First-principles data

| crystal | space group | method | ΔE_f [eV per atom] | lab value |
|---|---|---|---|---|
| VCl2F | No. 12 | r2SCAN+U+rVV10 | -2.07 | - |
| BaAl2O4 | No. 148 | DFT (r2SCAN) | -3.25 | BaAl2O4 (P63): formation enthalpy -557.88 kcal/mol (298 K) |